First-principles data

Calculations on PbCd₃Se₄ (I4̄2m) with HSE06 yield a unit cell volume (16 atoms) of 504.8 Å³ and a volume per atom of 31.55 Å³.

With r²SCAN+rVV10, we obtain for KBa(BH4)2 (R-3m) a unit cell volume (hexagonal axes) of 411.5 Å³ and a number of formula units Z of 3.

With r²SCAN, we obtain for CdPbF₆ (R3̄) a unit cell volume (hexagonal axes, 24 atoms) of 374.5 Å³.

With PBEsol, we obtain for KNa₂Sc₃Se₆ (Cm) a unit cell volume (Z = 2) of 570.4 Å³.

With SevenNet-l3i5 (machine-learned potential), we obtain for Sr₂IrO₄ (I4/mmm) a unit cell volume (14 atoms) of 199.7 Å³ and a volume per atom of 14.26 Å³.

With LDA, we obtain for ordered Si₀.₅Ge₀.₅N (Pmn2₁) a unit cell volume (8 atoms) of 105.4 Å³.

With PBEsol+D3(BJ), we obtain for NaLiMgS₂ (P3m1) a unit cell volume of 91.64 Å³ and a number of atoms in the cell of 5.

Calculations on La2FeNiO6 (R-3) with SevenNet-l3i5 (machine-learned potential) yield a unit cell volume (hexagonal axes) of 363.9 Å³ and a number of formula units Z of 3.

With BLYP, we obtain for Sn₄As₃ (R3̄m) a unit cell volume (hexagonal axes) of 613.8 Å³ and a number of formula units Z of 3.

Calculations on Ti₂PdN (R3̄m) with PBEsol yield a unit cell volume (hexagonal axes) of 149.0 Å³, a number of formula units Z of 3 and a volume per atom of 12.42 Å³.

Calculations on ordered Mg₀.₅Hg₀.₅Te₅ (C2/m) with PBEsol yield a unit cell volume of 760.2 Å³ and a number of atoms in the cell of 24.

With PBEsol, we obtain for ordered Cd₀.₂Hg₀.₂Zn₀.₆Te (Cm) a unit cell volume of 607.0 Å³ and a number of atoms in the cell of 20.

Calculations on GaBAsSb (R3m) with PBE yield a unit cell volume (hexagonal axes) of 252.8 Å³, a number of formula units Z of 3 and a volume per atom of 21.07 Å³.

With SevenNet-0 (machine-learned potential), we obtain for 4H-Ge a unit cell volume (8 atoms) of 190.4 Å³ and a volume per atom of 23.80 Å³.

Calculations on Er₂Cu₄P₅ (I4/mmm) with r²SCAN yield a unit cell volume (Z = 2) of 344.5 Å³ and a volume per atom of 15.66 Å³.

Calculations on ordered SnSe₀.₅Te₀.₅ (Pmn2₁) with r²SCAN+rVV10 yield a unit cell volume of 238.9 Å³, a number of atoms in the cell of 8 and a volume per atom of 29.86 Å³.

Calculations on ordered Zn₀.₅Hg₀.₅InF₅ (P1̄) with PBEsol yield a unit cell volume (14 atoms) of 206.7 Å³.

With AM05, we obtain for NiAs-type NbS (P6₃/mmc) a unit cell volume of 60.53 Å³ and a number of formula units Z of 2.

Calculations on Y₃Ru₂Au (P4/mmm) with r²SCAN+rVV10 yield a unit cell volume (6 atoms) of 122.5 Å³.

With r²SCAN, we obtain for TaFeIr₂Al₂ (P3̄m1) a unit cell volume of 84.78 Å³ and a number of formula units Z of 1.

Calculations on ordered PtSe₁.₅S₀.₅ (C2/m) with r²SCAN+D3(BJ) yield a unit cell volume (24 atoms) of 492.0 Å³ and a volume per atom of 20.50 Å³.

With PBE, we obtain for antiperovskite Mn₃GaC a unit cell volume (5 atoms) of 55.63 Å³.

Calculations on KAg₂ (P6₃/mmc) with PBEsol yield a unit cell volume (12 atoms) of 277.9 Å³ and a volume per atom of 23.16 Å³.

With r²SCAN+rVV10, we obtain for PbTi₂SnO₆ (R3̄) a unit cell volume (hexagonal axes) of 925.8 Å³ and a number of formula units Z of 6.